Crystal, Symmetry, Functional, Result
PtSSe, R-3m, HSE06+D3(BJ), volume of the unit cell (hexagonal axes) 339.4 Å³; number of atoms in the cell 18
Li4CaCdSn2, No. 166, DFT (PBE), "unit cell volume (hexagonal axes, Z = 3) 493.5 Å³"